Computed values

Crystal	Space group	Theory	Result
YIn2	I41/amd, No. 141	r2SCAN	Y-site V_zz -0.81 ×10²¹ V/m²; electric field gradient asymmetry η at the yttrium nucleus 0.76
NaTi2(AsO4)3	R-3c	r2SCAN	Na-site V_zz -1.10 ×10²¹ V/m²; electric field gradient asymmetry η at the sodium nucleus 0.00; size of the Na NMR quadrupolar coupling C_Q 2.76 MHz; max. NQR freq. (Na) 1.38 MHz; Ti-site V_zz 0.06 ×10²¹ V/m²; electric field gradient asymmetry η at the titanium nucleus 0.00
ZrV2Mn3	P4/mmm, No. 123	r2SCAN	Zr-site V_zz -7.99 ×10²¹ V/m²; electric field gradient asymmetry η at the zirconium nucleus 0.00; size of the Zr NMR quadrupolar coupling C_Q 34.0 MHz; max. NQR freq. (Zr) 10.2 MHz; V-site V_zz 0.86 ×10²¹ V/m²; electric field gradient asymmetry η at the vanadium nucleus 0.00
Cs3RuOF5	I4mm, No. 107	r2SCAN	Ru-site V_zz 6.41 ×10²¹ V/m²; electric field gradient asymmetry η at the ruthenium nucleus 0.00; size of the Ru NMR quadrupolar coupling C_Q 71.3 MHz; max. NQR freq. (Ru) 21.4 MHz; O-site V_zz 4.28 ×10²¹ V/m²; electric field gradient asymmetry η at the oxygen nucleus 0.00
Mg6GaSn	P4/mmm	r2SCAN	Ga-site V_zz -1.03 ×10²¹ V/m²; electric field gradient asymmetry η at the gallium nucleus 0.00; size of the Ga NMR quadrupolar coupling C_Q 4.26 MHz; max. NQR freq. (Ga) 2.13 MHz; Sn-site V_zz 3.13 ×10²¹ V/m²; electric field gradient asymmetry η at the tin nucleus 0.00
K3BiAs6Se12	P-3	r2SCAN+rVV10	Bi-site V_zz -1.28 ×10²¹ V/m²; electric field gradient asymmetry η at the bismuth nucleus 0.00; size of the Bi NMR quadrupolar coupling C_Q 13.1 MHz; max. NQR freq. (Bi) 2.18 MHz; As-site V_zz -16.2 ×10²¹ V/m²; electric field gradient asymmetry η at the arsenic nucleus 0.20
SnIBr	P3m1	r2SCAN+rVV10	Sn-site V_zz 0.94 ×10²¹ V/m²; electric field gradient asymmetry η at the tin nucleus 0.00; I-site V_zz 3.97 ×10²¹ V/m²; electric field gradient asymmetry η at the iodine nucleus 0.00; size of the I NMR quadrupolar coupling C_Q 66.0 MHz; max. NQR freq. (I) 19.8 MHz
NiP3O9	Pbcm	r2SCAN+U	Ni-site V_zz -8.10 ×10²¹ V/m²; electric field gradient asymmetry η at the nickel nucleus 0.59; size of the Ni NMR quadrupolar coupling C_Q 31.7 MHz; max. NQR freq. (Ni) 16.7 MHz
BaAg2SiSe4	I222	r2SCAN+rVV10	Ag-site V_zz -12.2 ×10²¹ V/m²; electric field gradient asymmetry η at the silver nucleus 0.56; Ba-site V_zz -3.33 ×10²¹ V/m²; electric field gradient asymmetry η at the barium nucleus 0.30; size of the Ba NMR quadrupolar coupling C_Q 19.0 MHz; max. NQR freq. (Ba) 9.65 MHz
KPtAtO6	P312	r2SCAN	K-site V_zz -2.56 ×10²¹ V/m²; electric field gradient asymmetry η at the potassium nucleus 0.00; size of the K NMR quadrupolar coupling C_Q 3.73 MHz; max. NQR freq. (K) 1.86 MHz; At-site V_zz 21.1 ×10²¹ V/m²; electric field gradient asymmetry η at the astatine nucleus 0.00
RbK2CrCl6	P21/c	r2SCAN+U+rVV10	Rb-site V_zz 2.02 ×10²¹ V/m²; electric field gradient asymmetry η at the rubidium nucleus 0.76; size of the Rb NMR quadrupolar coupling C_Q 6.51 MHz; max. NQR freq. (Rb) 3.55 MHz; K-site V_zz 1.26 ×10²¹ V/m²; electric field gradient asymmetry η at the potassium nucleus 0.86
UFe5Sn	Pnma, No. 62	r2SCAN	Sn-site V_zz 5.58 ×10²¹ V/m²; electric field gradient asymmetry η at the tin nucleus 0.85
Ba4AuN	Cmcm	r2SCAN	N-site V_zz -0.30 ×10²¹ V/m²; electric field gradient asymmetry η at the nitrogen nucleus 0.70; size of the N NMR quadrupolar coupling C_Q 0.148 MHz; max. NQR freq. (N) 0.137 MHz
YNi4As	Cmmm	r2SCAN	Y-site V_zz 8.98 ×10²¹ V/m²; electric field gradient asymmetry η at the yttrium nucleus 0.89; As-site V_zz -1.62 ×10²¹ V/m²; electric field gradient asymmetry η at the arsenic nucleus 0.48; size of the As NMR quadrupolar coupling C_Q 12.2 MHz; max. NQR freq. (As) 6.32 MHz
V2Fe3Al	Cmmm, No. 65	r2SCAN	V-site V_zz 0.71 ×10²¹ V/m²; electric field gradient asymmetry η at the vanadium nucleus 0.70; size of the V NMR quadrupolar coupling C_Q 0.895 MHz; max. NQR freq. (V) 0.182 MHz; Al-site V_zz 1.55 ×10²¹ V/m²; electric field gradient asymmetry η at the aluminum nucleus 0.61
Sc6Ni5Al	Cmmm, No. 65	r2SCAN	Al-site V_zz -0.68 ×10²¹ V/m²; electric field gradient asymmetry η at the aluminum nucleus 0.61; size of the Al NMR quadrupolar coupling C_Q 2.43 MHz; max. NQR freq. (Al) 0.684 MHz
Au3Cd	Pm-3m, No. 221	r2SCAN	Cd-site V_zz 0.00 ×10²¹ V/m²
Co(SO4)2	C2/m, No. 12	r2SCAN+U+rVV10	Co-site V_zz -11.3 ×10²¹ V/m²; electric field gradient asymmetry η at the cobalt nucleus 0.49; size of the Co NMR quadrupolar coupling C_Q 115 MHz; max. NQR freq. (Co) 24.0 MHz; S-site V_zz -5.03 ×10²¹ V/m²; electric field gradient asymmetry η at the sulfur nucleus 0.04
LiClO4	Pnma, No. 62	r2SCAN	Li-site V_zz 0.098 ×10²¹ V/m²; electric field gradient asymmetry η at the lithium nucleus 0.66; size of the Li NMR quadrupolar coupling C_Q 0.095 MHz; max. NQR freq. (Li) 0.051 MHz; Cl-site V_zz -0.84 ×10²¹ V/m²; electric field gradient asymmetry η at the chlorine nucleus 0.45
Tb3Co3Ga	Cmcm, No. 63	r2SCAN	Ga-site V_zz 6.98 ×10²¹ V/m²; electric field gradient asymmetry η at the gallium nucleus 0.76; size of the Ga NMR quadrupolar coupling C_Q 28.9 MHz; max. NQR freq. (Ga) 15.8 MHz
Y2CuB4O10	P21/c	r2SCAN+U	Y-site V_zz 8.36 ×10²¹ V/m²; electric field gradient asymmetry η at the yttrium nucleus 0.36; Cu-site V_zz -17.4 ×10²¹ V/m²; electric field gradient asymmetry η at the copper nucleus 0.45; size of the Cu NMR quadrupolar coupling C_Q 92.3 MHz; max. NQR freq. (Cu) 47.7 MHz
Mg2ZrS4	Cmcm, No. 63	r2SCAN	Mg-site V_zz -0.40 ×10²¹ V/m²; electric field gradient asymmetry η at the magnesium nucleus 0.63; size of the Mg NMR quadrupolar coupling C_Q 1.92 MHz; max. NQR freq. (Mg) 0.542 MHz; Zr-site V_zz -9.06 ×10²¹ V/m²; electric field gradient asymmetry η at the zirconium nucleus 0.96
Ra(HF2)2	Fddd	r2SCAN	F-site V_zz 10.6 ×10²¹ V/m²; electric field gradient asymmetry η at the fluorine nucleus 0.18
BaAgAl2	R-3m, No. 166	r2SCAN	Al-site V_zz 1.37 ×10²¹ V/m²; electric field gradient asymmetry η at the aluminum nucleus 0.00; size of the Al NMR quadrupolar coupling C_Q 4.87 MHz; max. NQR freq. (Al) 1.46 MHz
WNiRh2	I4/mmm, No. 139	r2SCAN	W-site V_zz -5.64 ×10²¹ V/m²; electric field gradient asymmetry η at the tungsten nucleus 0.00; Ni-site V_zz -3.10 ×10²¹ V/m²; electric field gradient asymmetry η at the nickel nucleus 0.00; size of the Ni NMR quadrupolar coupling C_Q 12.1 MHz; max. NQR freq. (Ni) 6.07 MHz
CsAgPdF6	P312	r2SCAN	Cs-site V_zz -5.46 ×10²¹ V/m²; electric field gradient asymmetry η at the cesium nucleus 0.00; size of the Cs NMR quadrupolar coupling C_Q 0.453 MHz; max. NQR freq. (Cs) 0.097 MHz; Ag-site V_zz 6.58 ×10²¹ V/m²; electric field gradient asymmetry η at the silver nucleus 0.00
CrRhO4	P21/c	r2SCAN+U	Cr-site V_zz -5.37 ×10²¹ V/m²; electric field gradient asymmetry η at the chromium nucleus 0.25; size of the Cr NMR quadrupolar coupling C_Q 19.5 MHz; max. NQR freq. (Cr) 9.85 MHz; Rh-site V_zz -6.66 ×10²¹ V/m²; electric field gradient asymmetry η at the rhodium nucleus 0.75
Y2Mg3In4	Cmce, No. 64	r2SCAN	Y-site V_zz 4.73 ×10²¹ V/m²; electric field gradient asymmetry η at the yttrium nucleus 0.09
BaMg3GeN4	Cm, No. 8	r2SCAN	Ba-site V_zz -8.72 ×10²¹ V/m²; electric field gradient asymmetry η at the barium nucleus 0.01; size of the Ba NMR quadrupolar coupling C_Q 49.8 MHz; max. NQR freq. (Ba) 24.9 MHz; Ge-site V_zz -10.4 ×10²¹ V/m²; electric field gradient asymmetry η at the germanium nucleus 0.08
Sr3Ag3Ga	C2/m, No. 12	r2SCAN	Ga-site V_zz 5.38 ×10²¹ V/m²; electric field gradient asymmetry η at the gallium nucleus 0.09; size of the Ga NMR quadrupolar coupling C_Q 22.2 MHz; max. NQR freq. (Ga) 11.1 MHz
Zr2Mo3Si4	P21/c, No. 14	r2SCAN	Zr-site V_zz -1.12 ×10²¹ V/m²; electric field gradient asymmetry η at the zirconium nucleus 0.58; size of the Zr NMR quadrupolar coupling C_Q 4.79 MHz; max. NQR freq. (Zr) 1.36 MHz
Ru2PtGa4	I4/mmm	r2SCAN	Ru-site V_zz 4.88 ×10²¹ V/m²; size of the Ru NMR quadrupolar coupling C_Q 54.2 MHz; max. NQR freq. (Ru) 16.3 MHz; Ga-site V_zz 9.49 ×10²¹ V/m²; electric field gradient asymmetry η at the gallium nucleus 0.41